DFT results

At the r²SCAN+rVV10 level, NCl in Fm-3m, #225 shows a cell volume of 97.96 Å³ and a number of atoms in the cell of 8.

According to PET-OMat-S (machine-learned potential), Co6Cu in P-3m1, #164 has a cell volume (Z = 2) of 153.4 Å³.

According to DFT (PBEsol), Au5Al in R32, #155 has a cell volume (hexagonal axes, 18 atoms) of 299.6 Å³.

At the WC level, ScHfNi4Al2 in P-6m2, #187 shows a cell volume (8 atoms) of 112.9 Å³.

At the r²SCAN-L level, TaTiSi in I4/mmm, #139 shows a cell volume (Z = 4) of 187.1 Å³.

At the r2SCAN meta-GGA level, Tutton salt K2Mg(SO4)2·6H2O shows a cell volume (62 atoms) of 649.1 Å³ and a volume per atom of 10.47 Å³.

At the AM05 level, HfPd5 in Cmmm, #65 shows a cell volume (12 atoms) of 181.5 Å³.

At the PET-OMAD-S (machine-learned potential) level, wurtzite GaAs shows a cell volume (4 atoms) of 90.86 Å³ and a volume per atom of 22.72 Å³.

At the r2SCAN meta-GGA level, Ti3Ta3Sn2 in Pmm2, #25 shows a cell volume of 146.8 Å³ and a number of formula units Z of 1.

According to r2SCAN meta-GGA, K6O2S in P-31m has a cell volume (Z = 1) of 275.9 Å³.

According to PET-OMat-S (machine-learned potential), In3Ga2AlP6 in Pm, #6 has a cell volume (Z = 1) of 281.8 Å³ and a volume per atom of 23.48 Å³.

According to DFT (PBEsol), BaGe in Cmcm, #63 has a cell volume of 267.2 Å³, a number of atoms in the cell of 8 and a volume per atom of 33.39 Å³.

At the DFT (PBEsol) level, Al5InN4As2 in Cm shows a cell volume (24 atoms) of 350.9 Å³.

According to PET-OMAD-S (machine-learned potential), ZrSe in Cmcm, #63 has a cell volume of 154.6 Å³ and a number of formula units Z of 4.

At the HSE06+D3(BJ) level, Al4TeSe3At4 in P1 shows a cell volume (12 atoms) of 383.4 Å³.

At the r²SCAN+D4 level, 2H-WTe2 shows a cell volume (6 atoms) of 155.4 Å³.

At the DFT (PBEsol) level, BeSnGe2P4 in I-4, #82 shows a cell volume (16 atoms) of 327.4 Å³.

According to r2SCAN meta-GGA, Ce2HfO5 in C2/c, #15 has a cell volume of 473.0 Å³ and a number of formula units Z of 4.

At the DFT-LDA level, ordered KTa0.5Nb0.5O3 in Fm-3m, #225 shows a cell volume of 493.4 Å³ and a number of atoms in the cell of 40.

At the r2SCAN meta-GGA level, MgZn3S4 in P-43m, #215 shows a cell volume of 162.6 Å³ and a number of formula units Z of 1.

At the DFT (PBEsol) level, In5Ga2PAs6 in R3m, #160 shows a cell volume (hexagonal axes) of 1102 Å³ and a number of atoms in the cell of 42.

At the r2SCAN meta-GGA level, Ag3CuIn4Te8 in P-4, #81 shows a cell volume (16 atoms) of 529.1 Å³.

At the PET-MAD-S 1.6+D3(BJ) (machine-learned potential) level, LaCuSTe in P21/c, #14 shows a cell volume (Z = 4) of 372.0 Å³ and a volume per atom of 23.25 Å³.

At the r2SCAN meta-GGA level, In2Ti5N3 in R-3m shows a cell volume (hexagonal axes) of 399.6 Å³ and a number of formula units Z of 3.

According to r2SCAN meta-GGA, Pb15Zr16PoO48 in P1, #1 has a cell volume of 1166 Å³, a number of atoms in the cell of 80 and a volume per atom of 14.58 Å³.

According to DFT (PBEsol), NaCl-type NpTe has a cell volume (Z = 4) of 224.9 Å³.

At the r2SCAN meta-GGA level, SrAl2HfO6 in P-6m2, #187 shows a cell volume (Z = 1) of 131.3 Å³.

At the DFT (PBE) level, AuCuSn2 in P-3m1 shows a cell volume of 85.82 Å³ and a number of atoms in the cell of 4.

At the vdW-DF3-opt2 level, ZnTc2O8 in P-3, #147 shows a cell volume of 172.2 Å³ and a number of formula units Z of 1.

According to DFT (PBE), UTiSb in P4/nmm, #129 has a cell volume of 138.4 Å³, a number of formula units Z of 2 and a volume per atom of 23.07 Å³.

At the r²SCAN+rVV10 level, Cs3Sc8Zr4O8N8 in P3, #143 shows a cell volume (31 atoms) of 436.2 Å³.

At the r2SCAN meta-GGA level, Na2S in Pnma, #62 shows a cell volume (Z = 4) of 253.6 Å³.